Computed values

According to DFT-HSE06, the Ti-Pd-Sn compound Ti₆PdSn [P3] (remark: doubtful: it includes the strain energy of another functional's geometry) has a total energy with respect to the Pm-3-ordered phase of -16.58 meV/atom.